{"compound": "Si3C2Sn", "space_group": "P3m1", "system": "P incorporated on the C sublattice (site 2 of 4), 1 in 12", "method": "DFT-PBEsol", "energy of substitution [eV]": -1.35}
{"compound": "Sc4PdGa3", "space_group": "Pmm2", "system": "Hf incorporated on the Sc sublattice (next to 7 Ga), 1 in 16", "method": "r2SCAN+SOC", "remark": "doubtful: it includes the strain energy of another functional's geometry", "energy of substitution [eV]": 0.47}
{"compound": "Cs2LiTlCl6", "space_group": "Fm-3m", "system": "Pb substituting for Li, 1 in 4", "method": "SG4", "remark": "doubtful", "energy of substitution [eV]": 1.67}
{"compound": "CoAsS", "space_group": "Pmn2_1", "system": "Se incorporated on the S sublattice, 1 in 8", "method": "DFT-r2SCAN", "energy of substitution [eV]": 0.47}